* YAG (Y3Al5O12) (Ia-3d): r2SCAN+U, at the excited state's structure depth of Ce³⁺'s 5d level below the conduction band 0.71 eV